Simulation summary

Within PBEsol, Be3Ni3Tb2 (space group Amm2) is found to have an average volume per atom of 14 Å^3/atom.
Within HSE06, Nb3TeCl7 (space group P-3m1) is found to have a computed direct gap E_g^dir of 1.57 eV.
Within PBEsol, TiW2 (space group P-3m1) is found to have a DOS within ~0.2 eV of E_F of 1.034 states/eV per atom, an average Fermi velocity of 3.826 10⁵ m/s, a Drude plasma energy ħω_p averaged over directions of 6.076 eV, an intraband plasma frequency ω_p (E ∥ ab) of 6.181 eV, a c-axis Drude plasma frequency of 5.861 eV and a directionally averaged resistivity–mean free path product of 6.664 10⁻¹⁶ Ω m².
BaSrPd (space group P213) (temperature: 300) was studied in PET-OMAD, anharmonic (SCPH), at 300 K, on a structure that the potential relaxed and DFT didn't, where its mean atomic volume at room temperature by SCPH with a machine-learned force field (MLFF) equals 36.92 Å^3/atom.